Calculated properties

manganese(II) phosphate (P21/c) | r²SCAN+U | 1D u_rms(Mn) at 298 K: 0.096 angstrom | 1D u_rms(P) at 298 K: 0.074 angstrom | 1D u_rms(O) at 298 K: 0.099 angstrom
Pt3CaP (P4/nmm) | r2SCAN | 1D u_rms(Ca) at 298 K: 0.104 angstrom | 1D u_rms(Pt) at 298 K: 0.087 angstrom | 1D u_rms(P) at 298 K: 0.073 angstrom
yttrium borate (P-1) | r2SCAN | 1D u_rms(Y) at 298 K: 0.067 angstrom | 1D u_rms(B) at 298 K: 0.072 angstrom | 1D u_rms(O) at 298 K: 0.087 angstrom
Sm2SCl4 (C2/c) | r2SCAN | 1D u_rms(Sm) at 298 K: 0.096 angstrom | 1D u_rms(S) at 298 K: 0.094 angstrom | 1D u_rms(Cl) at 298 K: 0.123 angstrom
FeMg2Na2H8 (Pbam) | r2SCAN | 1D u_rms(Na) at 298 K: 0.132 angstrom | 1D u_rms(Mg) at 298 K: 0.095 angstrom | 1D u_rms(Fe) at 298 K: 0.078 angstrom | 1D u_rms(H) at 298 K: 0.163 angstrom
Sc11Ge10 (I4/mmm) | r2SCAN | 1D u_rms(Sc) at 298 K: 0.084 angstrom | 1D u_rms(Ge) at 298 K: 0.085 angstrom
Rh3ScC (Pm-3m) | r2SCAN | 1D u_rms(Sc) at 298 K: 0.077 angstrom | 1D u_rms(Rh) at 298 K: 0.076 angstrom | 1D u_rms(C) at 298 K: 0.070 angstrom
vacancy-ordered double perovskite Cs2PtBr6 (Fm-3m) | r²SCAN+rVV10 | 1D u_rms(Cs) at 298 K: 0.154 angstrom | 1D u_rms(Pt) at 298 K: 0.118 angstrom | 1D u_rms(Br) at 298 K: 0.149 angstrom
half-Heusler BiPdHo | r2SCAN | 1D u_rms(Ho) at 298 K: 0.080 angstrom | 1D u_rms(Pd) at 298 K: 0.088 angstrom | 1D u_rms(Bi) at 298 K: 0.078 angstrom
Ba3NaSbO6 (R-3c) | r2SCAN | 1D u_rms(Na) at 298 K: 0.104 angstrom | 1D u_rms(Ba) at 298 K: 0.083 angstrom | 1D u_rms(Sb) at 298 K: 0.062 angstrom | 1D u_rms(O) at 298 K: 0.092 angstrom
o-triiron boride | r2SCAN | 1D u_rms(Fe) at 298 K: 0.064 angstrom | 1D u_rms(B) at 298 K: 0.073 angstrom
Ni5Sc (P6/mmm) | r2SCAN | 1D u_rms(Sc) at 298 K: 0.097 angstrom | 1D u_rms(Ni) at 298 K: 0.075 angstrom
Bi2Sr2O2Te3 (C2/m) | r²SCAN+rVV10 | 1D u_rms(Sr) at 298 K: 0.108 angstrom | 1D u_rms(Bi) at 298 K: 0.105 angstrom | 1D u_rms(O) at 298 K: 0.106 angstrom | 1D u_rms(Te) at 298 K: 0.118 angstrom
ULa3O6Cl3 (P63/m) | r2SCAN | 1D u_rms(La) at 298 K: 0.081 angstrom | 1D u_rms(U) at 298 K: 0.069 angstrom | 1D u_rms(O) at 298 K: 0.091 angstrom | 1D u_rms(Cl) at 298 K: 0.109 angstrom
Ca4GeN4 (P21/c) | r2SCAN | 1D u_rms(Ca) at 298 K: 0.083 angstrom | 1D u_rms(Ge) at 298 K: 0.064 angstrom | 1D u_rms(N) at 298 K: 0.084 angstrom
NiMgP2O7 (P-1) | r²SCAN+U | 1D u_rms(Mg) at 298 K: 0.076 angstrom | 1D u_rms(Ni) at 298 K: 0.076 angstrom | 1D u_rms(P) at 298 K: 0.063 angstrom | 1D u_rms(O) at 298 K: 0.087 angstrom